formula & space group & method & electron effective mass for density of states calculations [m0] & conduction-band effective DOS at 300 K [per cm³] & CB1–CB2 separation [eV] & effective mass (holes) [m0] & hole DOS mass m$_{dh}$ [m0] & N$_{V}$ (300 K) [per cm³] \\
\hline
Rb$_{2}$SrCdF$_{6}$ & Fm-3m, #225 & DFT (r2SCAN) & 0.52 & 9.5e+18 & 3.20 & 1.8 & 14 & 1.3e+21 \\